{"formula": "AlTaC2", "sg": "I-42d", "xc": "r²SCAN", "total spin moment [μB/formula unit]": 0.00}
{"formula": "In2Fe", "sg": "Fmmm", "xc": "v2-sregTM", "remark": "not the ground state", "magnetic moment [μB/formula unit]": 0.00}